compound & space group & system & functional & remark & result & experiment \\
\hline
In₂TeSe₄ & I4/m & Se antisite on the In site (SeIn) & r2SCAN+rVV10 with HSE06 band edges & further charges may be stable & photoluminescence linewidth at 300 K for recombination of a conduction-band electron with the defect in charge state 0 0.32 eV & - \\
chalcopyrite lithium gallium ditelluride & - & - & DFT-HSE06 & - & theoretical bandgap 2.53 eV & band gap = 2.31 eV (chalcopyrite) \\
GaSbO₃ & R3m & at 1.5 GPa & DFT-PBEsol & - & theoretical Eg (direct) 3.283 eV & - \\
ScBiO3 & P-1 & - & DFT-r2SCAN & doubtful & CBM effective mass 1.51 mₑ & - \\